Simulation summary

When WBaF8 (space group P2_1/c) is calculated with r²SCAN, the unit-cell volume (Z = 4) is 603.6 Å³.
We ran r2SCAN+rVV10 on GdNaBr4 (space group P-1) and found that its unit cell volume (Z = 2) is 351.0 Å³.
We ran r2SCAN+D3(BJ) on Sb3InSe2S2Te2 (space group Cm) and found that its cell volume V is 548.7 Å³ and its number of formula units Z is 2.
When dibarium trisilicate (Ba2Si3O8) (space group P2_1) is calculated with r²SCAN, the unit cell volume (Z = 4) is 817.2 Å³.
When Ni3GaH (space group Pm-3m) is calculated with r²SCAN, the unit cell volume (5 atoms) is 46.15 Å³.
When BiHg2O(BO3) (space group Cm) is calculated with r2SCAN+rVV10, the unit-cell volume is 254.9 Å³, the number of atoms in the cell is 16 and the volume per atom is 15.93 Å³.
We ran r²SCAN on Pd4KF12 (space group Im-3) and found that its cell volume V (34 atoms) is 500.1 Å³.
We ran MACE-MPA-0 (machine-learned potential) on ZrHfSi4 (space group P2/c) and found that its cell volume V is 194.6 Å³ and its number of formula units Z is 2.
We ran HSE06+D3 on AsSe2 (space group C2/m) and found that its volume of the unit cell (12 atoms) is 310.0 Å³.
We ran r²SCAN on MnCu2I4 (space group Fmm2) and found that its conventional cell volume (Z = 4) is 901.2 Å³ and its volume per atom is 32.19 Å³.
When V3Cr2OsSi2 (space group C2) is calculated with r²SCAN, the volume of the conventional unit cell (Z = 2) is 198.1 Å³.
We ran r²SCAN on BiZr4As3Se4 (space group Cm) and found that its unit-cell volume (24 atoms) is 520.7 Å³ and its volume per atom is 21.69 Å³.
We ran optPBE-vdW on Co4Rh (space group I4/m) and found that its cell volume (Z = 2) is 117.9 Å³.
When CrMnRbTe3 (space group P3m1) is calculated with r2SCAN+rVV10, the unit cell volume is 173.0 Å³, the number of formula units Z is 1 and the volume per atom is 28.84 Å³.
When TaMoReS6 (space group Cm) is calculated with BEEF-vdW, the volume of the conventional unit cell (Z = 2) is 355.9 Å³.
We ran GGA-PBEsol on ZrW2AlC2 (space group P63/mmc) and found that its volume of the unit cell is 154.8 Å³ and its number of atoms in the cell is 12.
When In3CuPt2La3 (space group P-62m) is calculated with GGA-PBEsol, the unit cell volume (Z = 1) is 206.6 Å³ and the volume per atom is 22.95 Å³.
We ran r2SCAN+U on Ni3Fe2VP6O24 (space group R3) and found that its conventional cell volume (hexagonal axes, 108 atoms) is 1260 Å³.
When Al6Ni2TaTi3 (space group P2/m) is calculated with SevenNet-0 (machine-learned potential), the unit-cell volume (12 atoms) is 180.1 Å³.
When Al2AsP (space group Pmc21) is calculated with HSEsol, the unit cell volume is 170.9 Å³ and the number of formula units Z is 2.
We ran MS2 on SrCoO6I (space group P312) and found that its unit cell volume (Z = 1) is 119.2 Å³ and its volume per atom is 13.25 Å³.
When AlInZnO4 (space group Imma) is calculated with r²SCAN, the volume of the unit cell is 309.7 Å³ and the number of atoms in the cell is 28.
We ran rMS-RPBEl on Ti2Hf3Sc (space group P-62m) and found that its cell volume V is 125.5 Å³, its number of formula units Z is 1 and its volume per atom is 20.92 Å³.
We ran PBE+SOC on InAu3 (space group Pm-3m) and found that its cell volume V (4 atoms) is 75.21 Å³.